Calculated properties

Crystal; Space group; Case; Functional; Remark; Result; experiment
tetragonal Ni2AgAl3; P4/mmm; -; vdW-DF2; -; "density of states within about 0.2 eV of the Fermi energy 0.307 states/eV per atom; direction-averaged Drude plasma frequency 7.135 eV; ab-plane unscreened plasma frequency 7.124 eV; intraband plasma energy for polarisation parallel to the c axis 7.157 eV; direction-averaged ρλ 8.958 10⁻¹⁶ Ω m²; ρ0λ within the basal plane 8.818 10⁻¹⁶ Ω m²"; -
Cd4MgTe5; R3m; -; r2SCAN meta-GGA; -; formation enthalpy -0.66 eV/atom; -
orthorhombic Mg5P2ON6; Cmc21; -; r2SCAN+rVV10; -; "mass per unit volume 3.11 g/cm3; cohesive energy per atom 4.83 eV/atom"; -
trigonal Mg2HgZn3Te6; P3m1; -; r2SCAN-L; -; CBM effective mass 0.11 m_e; -
orthorhombic PbSe; Cmcm; hole transport; HSE06+SOC; -; "S at carrier concentration 1e+18 cm⁻³ and T = 600 K 574 uV/K; S at carrier concentration 1e+19 cm⁻³ and T = 600 K 377 uV/K; S at carrier concentration 1e+20 cm⁻³ and T = 600 K 195 uV/K; S at carrier concentration 1e+21 cm⁻³ and T = 600 K 81 uV/K"; -
tetragonal SnGe4Se3Te2; I4mm; -1% biaxial strain in the (110) plane; DFT (PBEsol); doubtful: the gap is so narrow that the bands may be crossed or inverted; computed bandgap 0.12 eV; -
rhombohedral CrPt2Sn4; R-3m; -; r2SCAN meta-GGA; -; "5p orbital population per Sn atom (occupied states) 2.6; mean energy of the filled tin 5p states measured from the Fermi level -3.45 eV"; -
tetragonal K2SrP4O12; I-4; N-for-O substitution, site 8g at 0.05 0.8 0.57; r2SCAN with HSE06 band edges; -; "number of unpaired electrons in the +1 charge state 0.00; number of unpaired electrons in the 0 charge state 1; number of unpaired electrons in the -1 charge state 0.00"; -
SrPbTeO6; P-31c; -; r2SCAN meta-GGA; -; "energy above hull (E_hull) 0.0 meV atom⁻¹; cohesive energy per atom 4.31 eV/atom; mass per unit volume 6.28 g/cm3; ΔHf (incl. SOC) -1.615 eV/atom"; -
cubic Cu3HfTe4; P-43m; -; r2SCAN+rVV10; -; "shear modulus μ 18.1 GPa; elastic modulus 46.8 GPa; Poisson ratio (ν) 0.29; mass per unit volume 7.06 g/cm3; B 37.2 GPa; universal elastic anisotropy (AU) 0.01"; -
orthorhombic Sr2Ga3Sn; Fmmm; -; r2SCAN meta-GGA; -; "C_abs/V of a small sphere in water (400–700 nm) 12 μm²/μm³; C_abs/V of a small sphere in water (700–1350 nm) 5.1 μm²/μm³"; -
KBe2InF8; C2/m; -; r2SCAN meta-GGA; -; "electric field gradient Vzz at K -2.34 ×10²¹ V/m²; asymmetry parameter of the electric field gradient at K 0.01; abs(CQ) for K 3.42 MHz; highest K NQR frequency 1.71 MHz; electric field gradient Vzz at Be -0.45 ×10²¹ V/m²; asymmetry parameter of the electric field gradient at Be 0.15"; -
L12 YAl3; -; -; r2SCAN meta-GGA; -; "electric field gradient Vzz at Y 0.00 ×10²¹ V/m²; electric field gradient Vzz at Al 2.09 ×10²¹ V/m²; asymmetry parameter of the electric field gradient at Al 0.00; abs(CQ) for Al 7.40 MHz; highest Al NQR frequency 2.22 MHz"; -
SrTiRuO6; P2; -; r2SCAN meta-GGA; -; "μ0M 0.19 T; spin polarization ratio at the Fermi level 100 %"; -
orthorhombic EuAu2; Imma; -; r2SCAN meta-GGA; -; "magnitude of the Eu spin magnetic moment with spin-orbit coupling 6.78 Bohr magnetons; net spin moment with SOC 6.99 μB per formula unit"; -
orthorhombic Al5As2PSe3; Pmm2; at 600 K; r2SCAN meta-GGA; -; "intragrain lattice thermal conductivity along a for a grain size of 100 nm 6.3 W/(m·K); κL along b in a single 100 nm grain 2.5 W/(m·K); lattice contribution to the thermal conductivity along c within one grain of size 100 nm 3.0 W/(m·K)"; -
Sr3VTiO7; I4/mmm; random alloy; r2SCAN+U; -; "ΔH_mix -3.5 meV atom⁻¹; interaction parameter Ω -0.085 eV per shared site; net spin magnetic moment per atom 0.00 Bohr magnetons per atom; mass per unit volume 5.13 g/cm3; volume in excess of the Vegard's law prediction 0.0 %"; -
tetragonal Cs2SnIBr5; I4mm; -; r2SCAN+rVV10; -; energy separation between the two highest valence bands 0.00 eV; -
tetragonal Sc3MnPd12; P4/mmm; -; r2SCAN meta-GGA; -; "PDOS(EF) of scandium 3d orbitals per eV per atom of Sc 0.44; PDOS(EF) of manganese 3d orbitals per eV per atom of Mn 0.30; PDOS(EF) of palladium 4d orbitals per eV per atom of Pd 0.60"; -
orthorhombic K2CuNbS4; Fddd; -; r2SCAN+rVV10; -; formation enthalpy -1.23 eV/atom; -
a-Hf21.9Ta9.8O68.3; -; -; r2SCAN+rVV10; a learned potential made the glass; "average Born dynamical charge of hafnium 5.15 e; average Born dynamical charge of oxygen -2.51 e; average Born dynamical charge of tantalum 6.01 e"; -
Nb2PtSe2S4; C2/m; -; r2SCAN+rVV10; -; electronic DOS at the Fermi energy 0.14 per eV per atom; -
hexagonal LaNiP; P63/mmc; -; r2SCAN meta-GGA; -; "Drude plasma energy ħΩ_p 2.89 eV; rms electron group velocity at EF 4.02 ×10⁵ m/s; bulk resistivity × electron mean free path 24.2 ×10⁻¹⁶ Ω m²; ħω_p,min 2.20 eV; maximum plasma energy ħω_p 3.17 eV; resistivity scaling figure of merit ρλ for the best axis 20.0 ×10⁻¹⁶ Ω m²"; -
BaSr3Ti4O12; I4mm; O vacancy, site 8c at 0.25 0.25 0.51; DD-RSH-CAM; "further charges may be stable; By its imaginary polar vibration the perfect crystal would distort at 0 K, and these numbers are for the undistorted form"; (2+/+) defect level above the top of the valence band 3.79 eV; -
tetragonal Ga2SbSe4; P4/nnc; vacant Sb site, in the growth that favours it most; r2SCAN+rVV10 with HSE06 band edges; -; "defect formation energy of the -1 charge state for EF at the valence band edge 2.23 eV; defect formation energy of the -2 charge state for EF at the valence band edge 3.68 eV; defect formation energy of the -3 charge state for EF at the valence band edge 5.44 eV"; -
largely disordered HfPb on amorphous HfO2; -; -; r2SCAN with HSE06 band edges; "a learned potential made the glass; doubtful"; Schottky barrier to the valence band 4.361 eV; -
cubic PdIn; Pm-3m; +3% biaxial strain in the (111) plane, other dimensions held; r2SCAN meta-GGA; -; computed bandgap 0.00 eV; unstrained PdIn (B2, Pm-3m): band gap = 0 eV (a metal, no gap)
La2MoCrC3; Cm; -; r2SCAN meta-GGA; -; "electric field gradient Vzz at Mo -18.5 ×10²¹ V/m²; asymmetry parameter of the electric field gradient at Mo 0.21; abs(CQ) for Mo 9.86 MHz; highest Mo NQR frequency 2.93 MHz; electric field gradient Vzz at Cr -7.54 ×10²¹ V/m²; asymmetry parameter of the electric field gradient at Cr 0.52"; -
Pm6ZnS4; Cmcm; -; r2SCAN+rVV10; -; "mass per unit volume 6.43 g/cm3; E_compound − E_competing phases -4 meV atom⁻¹; electronic DOS g(EF) 0.49 per eV per atom"; -
tetragonal NbAu3Zn2; P4/mmm; -; r2SCAN meta-GGA; -; "interband contribution to ε2 at 3 eV 15; interband contribution to ε2 at 5 eV 5.7"; -
orthorhombic Na2CrO4 (010); Cmcm; half a plane of O termination above Na, from the bulk band edges; r2SCAN meta-GGA; -; surface electron affinity 4.25 eV; -
hexagonal Cs3OAt; P63/mmc; -; r2SCAN+rVV10; -; "electric field gradient Vzz at Cs 9.11 ×10²¹ V/m²; asymmetry parameter of the electric field gradient at Cs 0.22; abs(CQ) for Cs 0.755 MHz; highest Cs NQR frequency 0.161 MHz; electric field gradient Vzz at O -1.34 ×10²¹ V/m²; asymmetry parameter of the electric field gradient at O 0.00"; -